Computed values

We ran r²SCAN on the (10-11) face of In4NiPt2 in No. 166 (t_film = 10.9 Å) and found that its D(E) averaged from about 0.2 eV below to about 0.2 eV above E_F is 0.491 states/eV per atom. When interstitial H in MgGeTe2 in R-3m is calculated with DD-RSH-CAM, the (+1/-1) thermodynamic transition level above the valence band edge is 0.19 eV and the (+1/-1) thermodynamic transition level below the conduction band edge is 0.31 eV. We ran r2SCAN+rVV10 on As2Cs2S6Sn in No. 164 and found that its VB1–VB2 splitting is 0.28 eV. We ran r²SCAN on AgFe2Sc5 in No. 140 and found that its Sc 3d PDOS at E_F (states/eV/Sc atom) is 0.95, its Fe 3d PDOS at E_F (states/eV/Fe atom) is 0.51 and its Ag 4d PDOS at E_F (states/eV/Ag atom) is 0.034. When Ga4In5 in No. 12 is calculated with r²SCAN, the compression modulus is 46 GPa. When Mo2PtTi3 in No. 123 is calculated with r²SCAN, the unscreened plasma energy of the conduction electrons is 5.03 eV, the lowest unscreened intraband plasma energy over electric-field directions is 4.05 eV, the energy of the lowest plasmon mode is 11.11 eV, the −Re(ε)/Im(ε) at a wavelength of 633 nm is 0.34, the solar absorptance of an opaque sample is 35 % and the daylight transmittance of a 10 nm film is 21 %. When BaGa4PdPt2 in No. 166 is calculated with r²SCAN, the Ba quadrupolar asymmetry parameter η_Q is 0.00 and the Pd quadrupolar asymmetry parameter η_Q is 0.00. When Ba3Ir in P63/mcm is calculated with r2SCAN+rVV10 (remark: metallic, and in good metals electrons carry most of the heat), the B/G is 1.80, the speed of sound (longitudinal) is 1.79 km s⁻¹, the shear sound velocity is 1.01 km s⁻¹, the mean sound speed is 1.12 km s⁻¹, the Debye characteristic temperature is 91 K and the minimal lattice thermal conductivity (k_min) is 0.16 W/(m K).